DFT results

Task: estimate the r2SCAN result for orthorhombic Ni-Pd-Sn compound NiPdSn2 in Pmc2_1, orthorhombic.
Answer: r2SCAN logarithmically averaged phonon energy ħω_log 11.1 meV and λ⟨ω²⟩ 53 meV²

Q: What does r2SCAN give for TaNb4C4N in C2/m?
A: The r2SCAN logarithmically averaged phonon energy ħω_log is 20.9 meV, the London penetration depth λL in the clean limit is 46 nm, the intrinsic coherence length ξ0 from r²SCAN is 22 nm, the r2SCAN superconducting gap anisotropy on the Fermi surface is 26 % and the r2SCAN product λ⟨ω²⟩ of EPC constant and mean square phonon frequency is 1248 meV².